DFT results

* CaCeCl6Li [P-31c]: r²SCAN+U electron density of states mass 24 m_e, effective density of conduction states at 300 K 2.9e+21 per cm³, distance to the next conduction band of its spin 0.00 eV, distance to the conduction bottom of the other spin 0.85 eV, hole density of states mass 29 m_e, effective density of valence states at 300 K 4e+21 per cm³
* Fe(CF3SO3)2·6H2O [P-1]: r²SCAN+U+rVV10 electron density of states mass 17 m_e, effective density of conduction states at 300 K 1.7e+21 per cm³, distance to the next conduction band of its spin 0.10 eV, distance to the conduction bottom of the other spin 0.23 eV, hole density of states mass 21 m_e, effective density of valence states at 300 K 2.5e+21 per cm³
* NiO6RhSr2 [I4/m]: r²SCAN+U electron density of states mass 11 m_e, effective density of conduction states at 300 K 8.8e+20 per cm³, distance to the next conduction band of its spin 0.00 eV, hole mass 4.0 m_e, hole density of states mass 12 m_e, effective density of valence states at 300 K 1e+21 per cm³
* SrCaMgSbAs [Cmc21]: r²SCAN+rVV10 electron density of states mass 0.47 m_e, effective density of conduction states at 300 K 8e+18 per cm³, distance to the next conduction band 1.28 eV, hole mass 0.38 m_e, hole density of states mass 0.51 m_e, effective density of valence states at 300 K 9.1e+18 per cm³
* HO5PSn [P-1]: r²SCAN electron density of states mass 0.54 m_e, effective density of conduction states at 300 K 1e+19 per cm³, distance to the next conduction band 2.13 eV, hole mass 3.3 m_e, hole density of states mass 3.4 m_e, effective density of valence states at 300 K 1.5e+20 per cm³
* Fe2K3O4 [Fdd2]: r²SCAN+U electron density of states mass 0.56 m_e, effective density of conduction states at 300 K 1.1e+19 per cm³, distance to the next conduction band of its spin 0.00 eV, distance to the conduction bottom of the other spin 0.06 eV, hole density of states mass 27 m_e, effective density of valence states at 300 K 3.5e+21 per cm³
* BaO4Tc [I4_1/a]: r²SCAN electron density of states mass 2.3 m_e, effective density of conduction states at 300 K 8.5e+19 per cm³, distance to the next conduction band of its spin 0.41 eV, hole mass 6.3 m_e, hole density of states mass 13 m_e, effective density of valence states at 300 K 1.1e+21 per cm³
* Al7Te10 [R32]: r²SCAN+rVV10 electron density of states mass 2.4 m_e, effective density of conduction states at 300 K 9.1e+19 per cm³, distance to the next conduction band 0.04 eV, hole mass 4.0 m_e, hole density of states mass 7.4 m_e, effective density of valence states at 300 K 5.1e+20 per cm³